We ran PBEsol on K3SbS3 [No. 160] and found that its cell volume (hexagonal axes, Z = 3) is 619.8 Å³.
We ran AM05 on CaInCl3 [No. 160] and found that its cell volume (hexagonal axes) is 478.8 Å³, its number of formula units Z is 3 and its volume per atom is 31.92 Å³.
We ran rev-vdW-DF2 on 2H-WTe2 [P63/mmc] and found that its cell volume (Z = 2) is 152.8 Å³ and its volume per atom is 25.47 Å³.
We ran r2SCAN on ScCuTe2 [R-3m] and found that its cell volume (hexagonal axes, Z = 3) is 291.8 Å³ and its volume per atom is 24.31 Å³.
When RbTi2CP [P4mm] is calculated with PBEsol, the cell volume is 113.0 Å³ and the number of formula units Z is 1.
We ran r2SCAN on Cu2In [No. 12] and found that its cell volume (Z = 4) is 180.1 Å³.
When MgNbO3 [No. 155] is calculated with r2SCAN, the cell volume (hexagonal axes) is 327.9 Å³ and the number of formula units Z is 6.
We ran PBEsol on AlNiPt2 [P4/mmm] and found that its cell volume (Z = 1) is 53.43 Å³.
When SrRu2Se6 [No. 162] is calculated with LDA, the cell volume is 201.0 Å³, the number of atoms in the cell is 9 and the volume per atom is 22.34 Å³.
We ran HSE06 on Mg5Fe2O8 [No. 164] and found that its cell volume is 158.1 Å³, its number of atoms in the cell is 15 and its volume per atom is 10.54 Å³.
When monoclinic ZrO2 is calculated with PBEsol, the cell volume (12 atoms) is 139.6 Å³.
We ran r2SCAN0 on orthorhombic YF3 and found that its cell volume (Z = 4) is 188.8 Å³ and its volume per atom is 11.80 Å³.
We ran r2SCAN+U on YVF7 [No. 14] and found that its cell volume (Z = 4) is 489.6 Å³.
We ran r2SCAN on Hg6ZnS2Se5 [No. 160] and found that its cell volume (hexagonal axes, 42 atoms) is 1155 Å³.
When Hf12C8As5 [No. 187] is calculated with r2SCAN, the cell volume (Z = 1) is 373.8 Å³.
When Mg2SnSiN4 [I-4] is calculated with MACE-MPA-0 (machine-learned potential), the cell volume is 201.8 Å³ and the number of formula units Z is 2.
When SrZnBiSb [I4/mmm] is calculated with r2SCAN+rVV10, the cell volume is 454.9 Å³ and the number of atoms in the cell is 16.
When Ti4AuGeN2 [No. 187] is calculated with r2SCAN, the cell volume (8 atoms) is 104.2 Å³.
When orthorhombic YMnO3 [Pnma] is calculated with r2SCAN+U, the cell volume is 227.6 Å³ and the number of atoms in the cell is 20.
We ran MACE-MPA-0 (machine-learned potential) on L12 PdCu3 and found that its cell volume (Z = 1) is 51.67 Å³.
When InGa2N2Sb [No. 44] is calculated with PBEsol, the cell volume (12 atoms) is 204.0 Å³.
When Fe3Co5 [Pmm2] is calculated with PET-OMat-S (machine-learned potential), the cell volume (Z = 1) is 80.14 Å³.
When NaPd2Se3 [No. 164] is calculated with r2SCAN+rVV10, the cell volume (Z = 2) is 264.2 Å³.
We ran PBE on Pb5SeTe4 [No. 139] and found that its cell volume is 688.2 Å³, its number of formula units Z is 2 and its volume per atom is 34.41 Å³.
We ran SevenNet-l3i5 (machine-learned potential) on GeSiO4 [No. 20] and found that its cell volume is 369.4 Å³ and its number of formula units Z is 4.
When TbNiZn [Pnma] is calculated with r2SCAN, the cell volume (12 atoms) is 209.8 Å³.
When stannite-type Cu2MnGeSe4 is calculated with HSE06, the cell volume is 364.2 Å³ and the number of atoms in the cell is 16.
We ran r2SCAN on Ca4AsCl5 [C2/m] and found that its cell volume (Z = 2) is 562.8 Å³.
When GaBr2I [P63/mmc] is calculated with PBEsol, the cell volume (Z = 2) is 307.6 Å³.
When MgTaN2 [No. 141] is calculated with r2SCAN, the cell volume (Z = 4) is 162.6 Å³ and the volume per atom is 10.16 Å³.
We ran PET-MAD-S 1.6 (machine-learned potential) on ScGa4AlN6 [No. 156] and found that its cell volume is 140.5 Å³ and its number of atoms in the cell is 12.
When MnCl3 [No. 148] is calculated with rev-vdW-DF2, the cell volume (hexagonal axes) is 538.2 Å³ and the number of formula units Z is 6.